Computed values

Task: estimate the r2SCAN+rVV10 with independent particles and HSE06's gap, where absorption reaches 1 per μm result for Al2Ba3Te6 (space group C2/c, no. 15) (remark: 0.32 eV above the gap).
Answer: photon energy at which absorption reaches 1 per μm 2.81 eV

Q: What does r2SCAN+rVV10 with independent particles and HSE06's gap, where absorption reaches 1 per μm give for AuKS2 (space group C2/m, no. 12) (remark: by direct transitions alone, 1.11 eV above the indirect gap)?
A: The photon energy at which absorption reaches 1 per μm is 2.63 eV.

Q: What does r2SCAN with independent particles and HSE06's gap, where absorption reaches 1 per μm give for KMoSbO6 (space group Ima2) (remark: by direct transitions alone, 0.06 eV above the indirect gap)?
A: The photon energy at which absorption reaches 1 per μm is 3.98 eV.

Q: What does r2SCAN with independent particles and HSE06's gap, where absorption reaches 1 per μm give for NaTeF5 (space group Cm, no. 8) (gap: HSE06, wavelength: 589, thickness: 500) (remark: by direct transitions alone, 0.45 eV above the indirect gap)?
A: The photon energy at which absorption reaches 1 per μm is 7.25 eV.

Q: What does r2SCAN with independent particles and G0W0's gap, where absorption reaches 1 per μm give for Ga5AlB6O18 (space group P-1, no. 2) (gap: G0W0, wavelength: 265, thickness: 500)?
A: The photon energy at which absorption reaches 1 per μm is 7.62 eV.

Task: estimate the r2SCAN+rVV10 with independent particles and r2SCAN+rVV10's gap, where absorption reaches 1 per μm result for GeAs2Te4 (space group R-3m) (remark: by direct transitions alone, 0.23 eV above the indirect gap).
Answer: photon energy at which absorption reaches 1 per μm 0.48 eV

Q: What does r2SCAN with independent particles and HSE06's gap, where absorption reaches 1 per μm give for B3AsSe6 (space group Pa-3, no. 205) (gap: HSE06, wavelength: 405, thickness: 500)?
A: The photon energy at which absorption reaches 1 per μm is 3.40 eV.

Q: What does r2SCAN with independent particles and HSE06's gap, where absorption reaches 1 per μm give for Cu2SrO2 (space group I41/amd, no. 141) (gap: HSE06, wavelength: 589, thickness: 500)?
A: The photon energy at which absorption reaches 1 per μm is 3.20 eV.

Q: What does r2SCAN+rVV10 with independent particles and r2SCAN+rVV10's gap, where absorption reaches 1 per μm give for GaTeCl (space group Pnnm, no. 58) (gap: own, wavelength: 589, thickness: 500) (remark: by direct transitions alone, 0.19 eV above the indirect gap)?
A: The photon energy at which absorption reaches 1 per μm is 2.72 eV.

Q: What does r2SCAN with independent particles and HSE06's gap, where absorption reaches 1 per μm give for BaLa2ThO6 (space group P-3m1) (gap: HSE06, wavelength: 589, thickness: 500) (remark: by direct transitions alone, 0.13 eV above the indirect gap)?
A: The photon energy at which absorption reaches 1 per μm is 4.67 eV.

Task: estimate the r2SCAN with independent particles and G0W0's gap, where absorption reaches 1 per μm result for CdK2Ge2F12 (space group P-4, no. 81) (gap: G0W0, wavelength: 193, thickness: 500) (remark: 0.48 eV above the gap).
Answer: photon energy at which absorption reaches 1 per μm 10.62 eV

Q: What does r2SCAN with independent particles and HSE06's gap, where absorption reaches 1 per μm give for Hg3Ge3Si5O17 (space group C2, no. 5) (remark: by direct transitions alone, 0.65 eV above the indirect gap)?
A: The photon energy at which absorption reaches 1 per μm is 2.60 eV.

Q: What does r2SCAN+rVV10 with independent particles and HSE06's gap, where absorption reaches 1 per μm give for LiYSe2 (space group P3m1) (remark: by direct transitions alone, 2.11 eV above the indirect gap)?
A: The photon energy at which absorption reaches 1 per μm is 3.19 eV.

Q: What does an independent-particle absorption spectrum (r2SCAN, shifted to HSE06's gap) give for Pd2RbSe3 (space group R-3m, no. 166)?
A: The photon energy at which absorption reaches 1 per μm is 1.28 eV, the electronic permittivity by independent particles is 10.47, the spread of the onset of absorption between polarisations is 0.02 eV and the computed height of the onset of absorption above the band gap is 0.04 eV.

Q: What does r2SCAN with independent particles and HSE06's gap, where absorption reaches 1 per μm give for K4SeS (space group R-3m) (remark: by direct transitions alone, 0.20 eV above the indirect gap)?
A: The photon energy at which absorption reaches 1 per μm is 3.26 eV.

Task: estimate the r2SCAN with independent particles and HSE06's gap, where absorption reaches 1 per μm result for Tc2CdO8 (space group P-3m1, no. 164) (remark: by direct transitions alone, 0.04 eV above the indirect gap).
Answer: photon energy at which absorption reaches 1 per μm 4.96 eV

Q: What does r2SCAN with independent particles and HSE06's gap, where absorption reaches 1 per μm give for AgBaP (space group P63/mmc, no. 194) (gap: HSE06, wavelength: 589, thickness: 500) (remark: by direct transitions alone, 0.07 eV above the indirect gap)?
A: The photon energy at which absorption reaches 1 per μm is 1.02 eV.

Q: What does r2SCAN+rVV10 with independent particles and HSE06's gap, where absorption reaches 1 per μm give for K2Te3 (space group Immm, no. 71) (remark: by direct transitions alone, 0.47 eV above the indirect gap)?
A: The photon energy at which absorption reaches 1 per μm is 1.75 eV.

Q: What does r2SCAN with independent particles and HSE06's gap, where absorption reaches 1 per μm give for Ag3VO4 (space group R3c) (gap: HSE06, wavelength: 589, thickness: 500) (remark: by direct transitions alone, 0.41 eV above the indirect gap)?
A: The photon energy at which absorption reaches 1 per μm is 2.77 eV.

Q: What does r2SCAN+rVV10 with independent particles and HSE06's gap, where absorption reaches 1 per μm give for I3Cl (space group Pmmn, no. 59) (remark: by direct transitions alone, 0.38 eV above the indirect gap)?
A: The photon energy at which absorption reaches 1 per μm is 2.38 eV.

Q: What does r2SCAN+rVV10 with independent particles and HSE06's gap, where absorption reaches 1 per μm give for Cu2WTe4 (space group I-42m) (remark: by direct transitions alone, 0.23 eV above the indirect gap)?
A: The photon energy at which absorption reaches 1 per μm is 1.34 eV.

Q: What does r2SCAN with independent particles and G0W0's gap, where absorption reaches 1 per μm give for cubic perovskite SnBaO3 (remark: by direct transitions alone, 0.47 eV above the indirect gap)?
A: The photon energy at which absorption reaches 1 per μm is 3.44 eV.

Q: What does r2SCAN with independent particles and G0W0's gap, where absorption reaches 1 per μm give for HfBa2SbO6 (space group R3m, no. 160) (gap: G0W0, wavelength: 589, thickness: 500) (remark: by direct transitions alone, 0.04 eV above the indirect gap)?
A: The photon energy at which absorption reaches 1 per μm is 3.91 eV.

Task: estimate the an independent-particle absorption spectrum (r2SCAN, shifted to HSE06's gap) result for Hg2PdF4 (space group Immm).
Answer: photon energy at which absorption reaches 1 per μm 2.91 eV, electronic permittivity by independent particles 3.87 and computed height of the onset of absorption above the band gap 0.00 eV

Q: What does r2SCAN+rVV10 with independent particles and HSE06's gap, where absorption reaches 1 per μm give for RbBrCl4 (space group C2/m) (remark: by direct transitions alone, 0.29 eV above the indirect gap)?
A: The photon energy at which absorption reaches 1 per μm is 3.85 eV.

Task: estimate the r2SCAN with independent particles and HSE06's gap, where absorption reaches 1 per μm result for Hg4Sb4O5Br6 (space group P21/c, no. 14).
Answer: photon energy at which absorption reaches 1 per μm 3.31 eV

Task: estimate the r2SCAN with independent particles and HSE06's gap, where absorption reaches 1 per μm result for TiAlKO4 (space group P-3, no. 147) (gap: HSE06, wavelength: 589, thickness: 500) (remark: by direct transitions alone, 0.13 eV above the indirect gap).
Answer: photon energy at which absorption reaches 1 per μm 6.65 eV

Q: What does r2SCAN with independent particles and HSE06's gap, where absorption reaches 1 per μm give for BeMgSi2C3 (space group P63/mmc, no. 194) (gap: HSE06, wavelength: 589, thickness: 500) (remark: by direct transitions alone, 1.40 eV above the indirect gap)?
A: The photon energy at which absorption reaches 1 per μm is 3.77 eV.

Q: What does an independent-particle absorption spectrum (r2SCAN, shifted to HSE06's gap) give for Sn2Ir2Ti2Mg (space group I-42d, no. 122) (remark: by direct transitions alone, 0.15 eV above the indirect gap)?
A: The photon energy at which absorption reaches 1 per μm is 1.71 eV.

Task: estimate the r2SCAN+rVV10 with independent particles and HSE06's gap, where absorption reaches 1 per μm result for HgBaTe2 (space group I41/amd, no. 141) (remark: by direct transitions alone, 0.29 eV above the indirect gap).
Answer: photon energy at which absorption reaches 1 per μm 2.04 eV

Q: What does r2SCAN+rVV10 with independent particles and HSE06's gap, where absorption reaches 1 per μm give for Lu6CsSbS11 (space group Pm, no. 6) (gap: HSE06, wavelength: 589, thickness: 500) (remark: by direct transitions alone, 0.09 eV above the indirect gap)?
A: The photon energy at which absorption reaches 1 per μm is 2.24 eV.

Task: estimate the r2SCAN+rVV10 with independent particles and HSE06's gap, where absorption reaches 1 per μm result for Ba2Tl2Se3 (space group R-3m, no. 166) (gap: HSE06, wavelength: 589, thickness: 500) (remark: by direct transitions alone, 0.34 eV above the indirect gap).
Answer: photon energy at which absorption reaches 1 per μm 2.61 eV